compound, space group, method, result
Li2MgGa, P4/nmm, r2SCAN, unit cell volume (8 atoms) 135.3 Å³
trigonal Zr₃₀CoIn₄CBi₁₈, "P31m, #157", r2SCAN, unit cell volume 1224 Å³; number of formula units Z 1
chalcopyrite-type LiPN₂, -, PET-MAD-S 1.6 (machine-learned potential), unit cell volume (16 atoms) 148.4 Å³
monoclinic V₆Pd₃NiAg₂, "C2/m, #12", optPBE-vdW, unit cell volume (24 atoms) 344.5 Å³; volume per atom 14.35 Å³
orthorhombic Ti₅Rh₆Al, "Immm, #71", r2SCAN, unit cell volume 347.5 Å³; number of formula units Z 2
rhombohedral ZnMnTi₂O₆, "R3, #146", HSE06, "unit cell volume (hexagonal axes, Z = 3) 317.1 Å³"
tetragonal Pt₃RhCu₂Al₆, "I4mm, #107", PBEsol, unit cell volume (Z = 2) 328.7 Å³
TiAl2, Cmcm, PBEsol, unit cell volume 190.0 Å³; number of atoms in the cell 12; volume per atom 15.83 Å³
rhombohedral BaCaBiPO₆, "R3, #146", r2SCAN, unit cell volume (hexagonal axes) 389.3 Å³; number of atoms in the cell 30; volume per atom 12.98 Å³
Cu3CdO4, R-3m, SevenNet-0 (machine-learned potential), unit cell volume (hexagonal axes) 503.2 Å³; number of atoms in the cell 48
tetragonal YAsTe, "I4/mmm, #139", r2SCAN+rVV10, unit cell volume (Z = 4) 299.3 Å³; volume per atom 24.94 Å³
ZrMoV4, F-43m, mBEEF, unit cell volume (24 atoms) 361.9 Å³